nevskite (BiSe) (space group P-3m1); r2SCAN+D3(BJ); unit-cell volume (12 atoms): 359.7 Å³
LuZr$_3$N$_4$ (space group #221); LDA; unit-cell volume: 93.52 Å³; number of formula units Z: 1
Bi$_4$Se$_3$S$_3$ (space group #11); r2SCAN+rVV10; unit-cell volume: 531.4 Å³; number of formula units Z: 2
SrVO$_3$ (space group #63); r2SCAN+U; unit-cell volume (Z = 4): 365.6 Å³; volume per atom: 18.28 Å³
Ba$_3$MgO$_4$ (space group #167); r2SCAN; unit-cell volume (hexagonal axes, 48 atoms): 905.8 Å³
Al3BN2Sb2 (space group Pm); r2SCAN+D3(BJ); unit-cell volume (8 atoms): 132.4 Å³
W4NbC5 (space group Amm2); PBEsol; unit-cell volume (20 atoms): 209.5 Å³
LuAcCl$_6$ (space group #174); r2SCAN+rVV10; unit-cell volume (8 atoms): 204.2 Å³; volume per atom: 25.53 Å³
kotulskite (PdTe); r2SCAN; unit-cell volume (Z = 2): 86.90 Å³; volume per atom: 21.72 Å³
Ti4Fe3Rh (space group P4/mmm); r2SCAN; unit-cell volume: 108.5 Å³; number of atoms in the cell: 8
CsHfTe2 (space group R3m); PBEsol; unit-cell volume (hexagonal axes, Z = 3): 390.9 Å³
rock salt InTe; LAK; unit-cell volume (8 atoms): 260.6 Å³; volume per atom: 32.57 Å³
ThMn$_3$Al$_2$ (space group #191); r2SCAN; unit-cell volume: 109.8 Å³; number of formula units Z: 1; volume per atom: 18.30 Å³
CoNi$_2$In (space group #123); r2SCAN (remark: doubtful); unit-cell volume (Z = 1): 52.62 Å³
Sn2TiS4Se2 (space group C2/m); r2SCAN+D3(BJ); unit-cell volume: 413.6 Å³; number of atoms in the cell: 18
Cd$_2$Zn$_2$SSe$_3$ (space group #38); HSE06; unit-cell volume: 401.2 Å³; number of formula units Z: 2